Ti2Nb5Mo4 (C2/m) by DFT (r2SCAN) -> field gradient Vzz (Ti) -0.76 ×10²¹ V/m², field gradient's asymmetry (Ti) 0.75, quadrupole coupling size (Ti) 4.56 MHz, highest NQR line (Ti) 0.919 MHz
Mg2MoPd9 (P4/mmm) by DFT (r2SCAN) -> field gradient Vzz (Mg) 0.17 ×10²¹ V/m², field gradient's asymmetry (Mg) 0.00, quadrupole coupling size (Mg) 0.817 MHz, highest NQR line (Mg) 0.245 MHz, field gradient Vzz (Mo) 1.43 ×10²¹ V/m², field gradient's asymmetry (Mo) 0.00
La3Pd2Al4 (C2/m) by DFT (r2SCAN) -> field gradient Vzz (Pd) 18.8 ×10²¹ V/m², field gradient's asymmetry (Pd) 0.15, quadrupole coupling size (Pd) 301 MHz, highest NQR line (Pd) 89.8 MHz
Ge3Si (P-4m2) by DFT (r2SCAN) -> field gradient Vzz (Si) 0.111 ×10²¹ V/m², field gradient's asymmetry (Si) 0.00
Rb3Ac3NpS8 (R-3m) by r²SCAN+rVV10 -> field gradient Vzz (Rb) -4.18 ×10²¹ V/m², field gradient's asymmetry (Rb) 0.04, quadrupole coupling size (Rb) 13.5 MHz, highest NQR line (Rb) 6.75 MHz, field gradient Vzz (Ac) 20.9 ×10²¹ V/m², field gradient's asymmetry (Ac) 0.33
Sr4PtAg (P4/mmm) by DFT (r2SCAN) -> field gradient Vzz (Sr) -1.03 ×10²¹ V/m², field gradient's asymmetry (Sr) 0.84, quadrupole coupling size (Sr) 7.60 MHz, highest NQR line (Sr) 1.19 MHz, field gradient Vzz (Ag) -1.13 ×10²¹ V/m², field gradient's asymmetry (Ag) 0.00
WNiPd (Cmcm) by DFT (r2SCAN) -> field gradient Vzz (Pd) 3.60 ×10²¹ V/m², field gradient's asymmetry (Pd) 0.88, quadrupole coupling size (Pd) 57.4 MHz, highest NQR line (Pd) 15.5 MHz
MgFe6Ga6 (Immm) by DFT (r2SCAN) -> field gradient Vzz (Mg) -0.50 ×10²¹ V/m², field gradient's asymmetry (Mg) 0.60, quadrupole coupling size (Mg) 2.40 MHz, highest NQR line (Mg) 0.678 MHz
CaRuIrGe2 (I-4m2) by DFT (r2SCAN) -> field gradient Vzz (Ca) -2.99 ×10²¹ V/m², field gradient's asymmetry (Ca) 0.00, quadrupole coupling size (Ca) 2.95 MHz, highest NQR line (Ca) 0.633 MHz, field gradient's asymmetry (Ru) 0.00
V3AuC (Pm-3m) by DFT (r2SCAN) -> field gradient Vzz (V) -8.90 ×10²¹ V/m², field gradient's asymmetry (V) 0.01, quadrupole coupling size (V) 11.2 MHz, highest NQR line (V) 2.40 MHz, field gradient Vzz (C) 0.00 ×10²¹ V/m²
Ba8BiSb3Br4 (R-3m) by r²SCAN+rVV10 -> field gradient Vzz (Bi) 13.8 ×10²¹ V/m², field gradient's asymmetry (Bi) 0.00, quadrupole coupling size (Bi) 140 MHz, highest NQR line (Bi) 23.4 MHz, field gradient Vzz (Sb) 6.09 ×10²¹ V/m², field gradient's asymmetry (Sb) 0.04
Mg2Ru3Ga5 (C2/c) by DFT (r2SCAN) -> field gradient Vzz (Mg) -1.88 ×10²¹ V/m², field gradient's asymmetry (Mg) 0.77, quadrupole coupling size (Mg) 9.07 MHz, highest NQR line (Mg) 2.49 MHz
CaNi2Cu (R-3m) by DFT (r2SCAN) -> field gradient Vzz (Ni) 2.83 ×10²¹ V/m², field gradient's asymmetry (Ni) 0.54, quadrupole coupling size (Ni) 11.1 MHz, highest NQR line (Ni) 5.81 MHz
PdGaCrO6 (P4_2nm) by DFT (r2SCAN) -> field gradient Vzz (Ga) -2.35 ×10²¹ V/m², field gradient's asymmetry (Ga) 0.47, quadrupole coupling size (Ga) 9.70 MHz, highest NQR line (Ga) 5.03 MHz, field gradient Vzz (Cr) 8.07 ×10²¹ V/m², field gradient's asymmetry (Cr) 0.47
Cs2KCuF6 double perovskite by DFT (r2SCAN) -> field gradient Vzz (F) 12.3 ×10²¹ V/m², field gradient's asymmetry (F) 0.00
Ca4Au3As (I4/mmm) by DFT (r2SCAN) -> field gradient Vzz (Ca) -0.35 ×10²¹ V/m², field gradient's asymmetry (Ca) 0.96, quadrupole coupling size (Ca) 0.344 MHz, highest NQR line (Ca) 0.066 MHz, field gradient Vzz (As) 2.33 ×10²¹ V/m², field gradient's asymmetry (As) 0.00
Ag2GaGeSe4 (I-4) by r²SCAN+rVV10 -> field gradient Vzz (Ga) 0.37 ×10²¹ V/m², field gradient's asymmetry (Ga) 0.00, quadrupole coupling size (Ga) 1.52 MHz, highest NQR line (Ga) 0.759 MHz, field gradient Vzz (Ge) -0.45 ×10²¹ V/m², field gradient's asymmetry (Ge) 0.00
CaTiIr2Ga (I-4m2) by DFT (r2SCAN) -> field gradient Vzz (Ca) 3.11 ×10²¹ V/m², field gradient's asymmetry (Ca) 0.00, quadrupole coupling size (Ca) 3.07 MHz, highest NQR line (Ca) 0.658 MHz, field gradient Vzz (Ti) 0.99 ×10²¹ V/m², field gradient's asymmetry (Ti) 0.00
SrFeIO6 (P312) by DFT (r2SCAN) -> field gradient Vzz (I) 0.59 ×10²¹ V/m², field gradient's asymmetry (I) 0.04, quadrupole coupling size (I) 9.87 MHz, highest NQR line (I) 2.96 MHz, field gradient Vzz (O) 13.1 ×10²¹ V/m², field gradient's asymmetry (O) 0.27
YInGa2Br6 (R3) by r²SCAN+rVV10 -> field gradient Vzz (Y) -0.25 ×10²¹ V/m², field gradient's asymmetry (Y) 0.00, field gradient Vzz (In) 2.06 ×10²¹ V/m², field gradient's asymmetry (In) 0.00, quadrupole coupling size (In) 38.4 MHz, highest NQR line (In) 6.40 MHz
YBi3Cr4O12 (Pm) by r²SCAN+U -> field gradient Vzz (Y) -5.81 ×10²¹ V/m², field gradient's asymmetry (Y) 0.19
NaMn2Mo2O10H3 (C2/m) by r²SCAN+U -> field gradient Vzz (Na) 0.87 ×10²¹ V/m², field gradient's asymmetry (Na) 0.32, quadrupole coupling size (Na) 2.18 MHz, highest NQR line (Na) 1.11 MHz, field gradient Vzz (Mn) -2.68 ×10²¹ V/m², field gradient's asymmetry (Mn) 0.62
LaY2Ga (P4/mmm) by DFT (r2SCAN) -> field gradient Vzz (La) -1.32 ×10²¹ V/m², field gradient's asymmetry (La) 0.00, quadrupole coupling size (La) 6.57 MHz, highest NQR line (La) 1.41 MHz, field gradient Vzz (Y) 3.05 ×10²¹ V/m², field gradient's asymmetry (Y) 0.00
Ag2InGaTe2Se2 (C2) by r²SCAN+rVV10 -> field gradient Vzz (In) 1.64 ×10²¹ V/m², field gradient's asymmetry (In) 0.52, quadrupole coupling size (In) 30.5 MHz, highest NQR line (In) 4.98 MHz, field gradient Vzz (Ga) -0.37 ×10²¹ V/m², field gradient's asymmetry (Ga) 0.79
Ag2Mn2InS6 (C2/m) by DFT (r2SCAN) -> field gradient Vzz (In) 3.50 ×10²¹ V/m², field gradient's asymmetry (In) 0.86, quadrupole coupling size (In) 65.3 MHz, highest NQR line (In) 10.2 MHz
Sr2Ca(BO3)2 (C2/m) by DFT (r2SCAN) -> field gradient Vzz (Sr) 3.76 ×10²¹ V/m², field gradient's asymmetry (Sr) 0.02, quadrupole coupling size (Sr) 27.7 MHz, highest NQR line (Sr) 4.62 MHz, field gradient Vzz (Ca) -2.75 ×10²¹ V/m², field gradient's asymmetry (Ca) 0.29
C6H9BrINO (P21/c) by r²SCAN+rVV10 -> field gradient Vzz (Br) -3.15 ×10²¹ V/m², field gradient's asymmetry (Br) 0.49, quadrupole coupling size (Br) 23.5 MHz, highest NQR line (Br) 12.2 MHz
Ca2Mg3Au2Ga (Cm) by DFT (r2SCAN) -> field gradient Vzz (Ga) -1.89 ×10²¹ V/m², field gradient's asymmetry (Ga) 0.87, quadrupole coupling size (Ga) 7.83 MHz, highest NQR line (Ga) 4.39 MHz
Ba2RhPtGa6 (R-3m) by DFT (r2SCAN) -> field gradient Vzz (Ba) -9.73 ×10²¹ V/m², field gradient's asymmetry (Ba) 0.00, quadrupole coupling size (Ba) 55.5 MHz, highest NQR line (Ba) 27.7 MHz, field gradient Vzz (Ga) -9.71 ×10²¹ V/m², field gradient's asymmetry (Ga) 0.56
Ba2Pd2Au15 (R-3m) by DFT (r2SCAN) -> field gradient Vzz (Ba) 4.44 ×10²¹ V/m², field gradient's asymmetry (Ba) 0.00, quadrupole coupling size (Ba) 25.3 MHz, highest NQR line (Ba) 12.7 MHz, field gradient Vzz (Pd) 3.41 ×10²¹ V/m², field gradient's asymmetry (Pd) 0.00
Nb3Mn3Ge2Si (P-62m) by DFT (r2SCAN) -> field gradient Vzz (Si) -0.94 ×10²¹ V/m², field gradient's asymmetry (Si) 0.11
Y4AgAu2 (R-3m) by DFT (r2SCAN) -> field gradient Vzz (Ag) 1.15 ×10²¹ V/m², field gradient's asymmetry (Ag) 0.00